We ran GGA-PBEsol on Li2 N2 Si1 (I4/mmm) and found that its lowest Γ-point phonon frequency excluding acoustic modes (imaginary reported as negative) is 217.7 cm-1, its ⟨ε∞⟩ is 4.494 and its directionally averaged long-wavelength refractive index is 2.120.